Calculated properties

## TiRu4Si3 (space group I41/amd)
r²SCAN results
rise of the highest Raman-active line for 1% of linear compression: 19.6 cm⁻¹